{"formula": "tantalum(V) nitride (Ta₃N₅)", "sg": "Cmcm", "xc": "BEEF-vdW", "cell volume V (Z = 4) [Å³]": 417.0, "volume per atom [Å³]": 13.03}